Q: What does HSE06 give for Ag₂InBS₄ in I4̄ (temperature: 300)?
A: The lattice thermal conductivity in its best direction at 300 K by the Boltzmann equation in HSE06 is 0.84 W/(m K), the mean lattice thermal conductivity with one isotope of each element at 300 K by the Boltzmann equation in HSE06 is 0.80 W/(m K), the share of the heat-carrying phonons' scattering that is by four-phonon collisions at 300 K by the Boltzmann equation in HSE06 is 29.2 %, the free path beyond which half of the heat is carried at 300 K by the Boltzmann equation in HSE06 is 10.7 nm, the lattice thermal conductivity along a at 300 K by the Boltzmann equation in HSE06 is 0.84 W/(m K) and the lattice thermal conductivity along b at 300 K by the Boltzmann equation in HSE06 is 0.84 W/(m K).

Task: estimate the r2SCAN+rVV10 result for Li3PaV2Te6 in C2/m.
Answer: energy above hull 0.0 meV/atom, cohesive energy 3.99 eV/atom, density 6.16 g/cm³ and formation energy with spin-orbit coupling -0.945 eV/atom

Task: estimate the r2SCAN result for SrAu6In2Al2 in C2/m.
Answer: reflectance (450 nm) 66 %, reflectance (550 nm) 70 %, reflectance (633 nm) 71 % and reflectance (650 nm) 71 %

Task: estimate the r2SCAN result for BaMg2ZnIn in I4mm.
Answer: permittivity at 633 nm (ε1) -8.0 and permittivity at 633 nm (ε2) 18

Task: estimate the r2SCAN+rVV10 result for MgGaAlSe4 in I-4 (at 300 K).
Answer: frequency below which heat is carried (50%) 41 cm-1 and frequency below which heat is carried (90%) 94 cm-1

Task: estimate the r2SCAN+rVV10 result for CsRb₂Np₃S₈ in R3m.
Answer: field gradient Vzz (Cs) -11.6 ×10²¹ V/m², field gradient's asymmetry (Cs) 0.05, quadrupole coupling size (Cs) 0.962 MHz and highest NQR line (Cs) 0.206 MHz

Q: What does r2SCAN give for a Cu contact to CdS (0001)?
A: The interface energy is 0.840 J/m².

Task: estimate the r2SCAN result for Y2Pd2Al3 in C2/m.
Answer: unscreened plasma energy of free electrons 3.85 eV, least unscreened plasma energy over polarisations 2.90 eV, lowest plasmon 13.86 eV, plasmonic quality −ε1/ε2 at 633 nm 0.36, sunlight absorbed by an opaque piece 39 % and daylight through a 10 nm film 32 %

Q: What does r2SCAN give for CsCdP₃O₉ in Pnma?
A: The distance to the next valence band is 0.00 eV.

Q: What does r2SCAN+SOC give for perovskite barium metastannate?
A: The computed band gap is 1.6 eV.
Experimentally, it has a band gap of 3.1 eV (perovskite).

Q: What does r2SCAN+rVV10 give for HgIn4P4S in R3m (at 300 K)?
A: The lattice thermal conductivity within one 100 nm grain (a) is 4.8 W/(m K), the lattice thermal conductivity within one 100 nm grain (b) is 4.8 W/(m K) and the lattice thermal conductivity within one 100 nm grain (c) is 0.93 W/(m K).

Task: estimate the r2SCAN result for Ba₂MgWN₄ in Pmmn.
Answer: energy of formation -1.1 eV/atom

Q: What does r2SCAN+rVV10 give for the Ta (110)–TiAl-ended Ti₃AlN (001) (antiperovskite structure) interface?
A: The work of separation is 3.58 J/m², the work of adhesion (at most twice the metal's surface energy) is 3.58 J/m², the contact angle is 75.4 degrees and the spacing is 2.35 Å.

Task: estimate the r2SCAN with HSE06 band edges result for antisite selenium on the sulfur sublattice in ordered Sc₂Se₀.₅S₂.₅ in C2/m (4i, frac. coords. 0.34 0 0.67, growth conditions minimizing the defect's E_form) (remark: further charges may be stable).
Answer: formation energy with Fermi level in mid gap -0.05 eV

Task: estimate the r2SCAN result for Zr₂SnP in R3m.
Answer: electrons per atom (filled shells, P 3p) 3.6 and band centre from the Fermi level (filled shells, P 3p) -4.27 eV

Q: What does r2SCAN give for Cl as an interstitial at the interface of ZrSi2(010) on Si(001) (1.69×10¹⁴ per cm²) (remark: another sort of site lies lower; a lone dopant may differ; an idealized interface; this method failed its lab check)?
A: The electron barrier is 0.35 eV and the hole barrier is 0.43 eV.

Task: estimate the r2SCAN result for ScInIrO₆ in P3̄1c.
Answer: nearest neighbours (Ir–O) 1.93 Å, nearest neighbours (Sc–O) 2.08 Å and nearest neighbours (In–O) 2.19 Å

Task: estimate the r2SCAN+SOC result for electrons in orthorhombic aluminium molybdate (remark: The electrons are so heavy that they may hop rather than move in bands, which the calculation assumes).
Answer: Seebeck coefficient at 300 K (doping 1e+18 per cm³) -749 μV/K, Seebeck coefficient at 300 K (doping 1e+19 per cm³) -551 μV/K, Seebeck coefficient at 300 K (doping 1e+20 per cm³) -353 μV/K and Seebeck coefficient at 300 K (doping 1e+21 per cm³) -160 μV/K

Q: What does r2SCAN give for WMoCr in P3m1?
A: The log moment slope with log volume is 12.3 and the hydrostatic bulk modulus is 266 GPa.

Q: What does r2SCAN+SOC give for BaIn₂ZrCl₈ in P2/m?
A: The valence spin splitting is 0.00 meV, the valence spin splitting coefficient α is 0.00 eV Å, the conduction spin splitting is 0.00 meV and the conduction spin splitting coefficient α is 0.00 eV Å.

Q: What does r2SCAN+SOC give for electrons in BaAg₂GeSe₄ in I222 (remark: The undoped crystal's own electrons and holes change the coefficient by 10 μV/K or more up to 10¹⁸ per cm³ at 600 K and up to 10¹⁹ at 900 K, and the second set's often at heavier doping and lower temperature too. Those values hang on the gap, and on giving electrons and holes the same relaxation time. r2SCAN usually makes a gap too narrow. HSE06 gives these bands a gap of 0.93 eV)?
A: The highest power factor over relaxation time (300 K) is 6.2 ×10¹⁰ W/(m K² s), the highest power factor over relaxation time (600 K) is 15 ×10¹⁰ W/(m K² s) and the highest power factor over relaxation time (900 K) is 24 ×10¹⁰ W/(m K² s).

Q: What does r2SCAN give for VRh3Al2 in P4/mmm?
A: The elastic constant (C11) is 384 GPa, the elastic constant (C12) is 75.9 GPa, the elastic constant (C13) is 177 GPa, the elastic constant (C33) is 304 GPa, the elastic constant (C44) is 133 GPa and the elastic constant (C66) is 107 GPa.

Task: estimate the DD-RSH-CAM result for O vacancy in BaSnSi3O9 in P-6c2 (site 6k at 0.42 0.28 0.25) (remark: further charges may be stable).
Answer: transition level above valence band (+2/0) 4.53 eV and transition level below conduction band (+2/0) 3.79 eV

Q: What does r2SCAN+rVV10 give for Ni7PtAl4 in Pm?
A: The volume is 12 Å³/atom.

Q: What does r2SCAN give for Hf₄AuSiC₂ in P6̄m2?
A: The unscreened plasma energy of free electrons is 3.58 eV, the least unscreened plasma energy over polarisations is 2.28 eV, the lowest plasmon is 16.44 eV, the sunlight absorbed by an opaque piece is 44 %, the daylight through a 10 nm film is 27 % and the width of hyperbolic range is 0.00 eV.

Task: estimate the r2SCAN with HSE06 band edges result for a substitutional fluorine impurity at the oxygen site in HfO₂ (hafnium(IV) oxide) in Pca2₁ (Wyckoff site 4a, x = 0.13, y = 0.43, z = 0.36).
Answer: transition level above valence band (+1/0) 5.41 eV and transition level below conduction band (+1/0) 0.68 eV

Q: What does r2SCAN with HSE06's shift give for amorphous Ge10Te58Se22S10 (remark: a learned potential made the glass)?
A: The refractive index at 1550 nm is 3.976.

Q: What does r2SCAN+rVV10 give for a-ITZO (Sn:In:Zn = 57:35:8) (remark: a learned potential made the glass; this method failed its lab check; its conductivities tend to be low)?
A: The Allen-Feldman thermal conductivity (100 K) is 0.448 W/(m K), the Allen-Feldman thermal conductivity (150 K) is 0.592 W/(m K), the Allen-Feldman thermal conductivity (200 K) is 0.692 W/(m K), the Allen-Feldman thermal conductivity (250 K) is 0.761 W/(m K), the Allen-Feldman thermal conductivity (400 K) is 0.869 W/(m K) and the Allen-Feldman thermal conductivity (500 K) is 0.902 W/(m K).

Task: estimate the r2SCAN+rVV10 with HSE06 band edges result for cubic GaSb (110)/chalcopyrite CuAlTe₂ (110) (remark: this method missed its lab check).
Answer: conduction offset (film less substrate) -0.74 eV

Task: estimate the r2SCAN-L result for Zr4In2AlGa in Cmmm (-1% biaxial strain in the (001) plane) (remark: doubtful: the average over energy may be far from the value at the Fermi level itself, and can even change the other way).
Answer: density of states within about 0.4 eV of the Fermi level 0.648 states/eV per atom

Task: estimate the r2SCAN+U result for TiWO₄ in P2/m.
Answer: rms displacement at 298 K (Ti, a) 0.082 Å, rms displacement at 298 K (Ti, b) 0.072 Å, rms displacement at 298 K (Ti, c) 0.083 Å, rms displacement at 298 K (W, a) 0.055 Å, rms displacement at 298 K (W, b) 0.065 Å and rms displacement at 298 K (W, c) 0.054 Å

Q: What does r2SCAN give for LaY₂TaO₇ in Cmcm (600 K)?
A: The frequency below which heat is carried in 100 nm grains (50%) is 76 cm-1 and the frequency below which heat is carried in 100 nm grains (90%) is 344 cm-1.